Calculated properties

According to r²SCAN, tetragonal ordered Sr0.75Ca0.25F2 (space group I4/mmm, tetragonal) has a static dielectric constant of 7.0.
According to r²SCAN, tetragonal Ag4AlCa5 (space group P4/mmm, tetragonal) has a volume-normalized absorption cross section of a small nanosphere in water (400–700 nm) of 38 μm²/μm³ and a volume-normalized absorption cross section of a small nanosphere in water (700–1350 nm) of 6.5 μm²/μm³.
At the r2SCAN+U level, SrCo4O8 (space group C2/m) shows a vibrational Helmholtz free energy at 50 K of 80 meV/atom, a vibrational Helmholtz free energy at 100 K of 79 meV/atom, a vibrational Helmholtz free energy at 200 K of 73 meV/atom, a vibrational Helmholtz free energy at 298 K of 61 meV/atom, a vibrational Helmholtz free energy at 600 K of -9 meV/atom and a vibrational Helmholtz free energy at 1000 K of -156 meV/atom.
According to HSE06+BSE, LaLu2TaO7 (space group Cmcm) (remark: doubtful) has a binding energy of the first direct exciton of 0.823 eV, a spectral position of the lowest-energy bright exciton of 4.625 eV and a 589 nm refractive index with excitonic contributions included of 2.092.
According to r2SCAN with spin–orbit coupling, free holes in tetragonal Ag2CuS4Sb (space group I-42m, tetragonal) (remark: The undoped crystal's own electrons and holes change the coefficient by 10 μV/K or more up to 10¹⁹ per cm³ at 300 K, up to 10²⁰ at 600 K and up to 10²⁰ at 900 K, and the second set's often at heavier doping and lower temperature too. Those values, of which some even have their sign reversed, hang on the gap, and on giving electrons and holes the same relaxation time. r2SCAN usually makes a gap too narrow. HSE06 gives these bands a gap of 0.68 eV) has a thermopower S with 1e+18 carriers/cm³ at 600 K of -52 μV K⁻¹, a thermopower S with 1e+19 carriers/cm³ at 600 K of 17 μV K⁻¹, a thermopower S with 1e+20 carriers/cm³ at 600 K of 236 μV K⁻¹ and a thermopower S with 1e+21 carriers/cm³ at 600 K of 135 μV K⁻¹.
At the r²SCAN level, orthorhombic Ba3Ge4Zn4 (space group Immm, orthorhombic) shows an Im ε_inter at ħω = 0.5 eV of 20, an Im ε_inter at ħω = 0.75 eV of 15, an Im ε_inter at ħω = 1 eV of 15, an Im ε_inter at ħω = 1.25 eV of 13, an Im ε_inter at ħω = 1.5 eV of 17 and an Im ε_inter at ħω = 2 eV of 20.
According to r²SCAN, Sc3P2S (space group Immm) has a reflectivity (450 nm) of 34 %, a reflectivity (550 nm) of 32 %, a reflectivity (633 nm) of 30 % and a reflectivity (650 nm) of 30 %.
According to r²SCAN, triclinic As2IrSi3 (space group P1, triclinic) (remark: signs depend on the cell's orientation) has an ionic contribution to the clamped EO tensor element r33 of 0.42 pm/V, an ionic contribution to the clamped EO tensor element r31 of 0.21 pm/V, an ionic contribution to the clamped EO tensor element r53 of 0.05 pm/V, an ionic contribution to the clamped EO tensor element r21 of 0.29 pm/V, an ionic contribution to the clamped EO tensor element r11 of 0.20 pm/V and an ionic contribution to the clamped EO tensor element r23 of 0.23 pm/V.
At the r2SCAN+rVV10 level, Cs2TlMgCl5 (space group Immm) shows a volume of 31.6 Å³/atom.
According to PBEsol+SOC, trigonal CoMn (space group P3m1, trigonal) has a density of states within about 0.2 eV of the Fermi energy of 1.438 states/eV per atom, a largest atomic spin magnetic moment of 1.172 Bohr magnetons and a largest magnitude of the atomic orbital moment μL of 0.050 Bohr magnetons.
According to r²SCAN, monoclinic AlGaS2Se (space group Cm, monoclinic) (biaxial ε∥ = +0.5%, (100) plane) has a strain energy of 0.324 meV/atom and an average in-plane normal stress (+ tensile, − compressive) of 0.451 GPa.
At the r²SCAN level, hexagonal Mn3P4Ru3Zn (space group P-6m2, hexagonal) shows a Mn 3d PDOS at EF (states/eV/Mn atom) of 0.55, a Ru 4d PDOS at EF (states/eV/Ru atom) of 0.86, a Zn 3d PDOS at EF (states/eV/Zn atom) of 0.007 and a P 3p PDOS at EF (states/eV/P atom) of 0.27.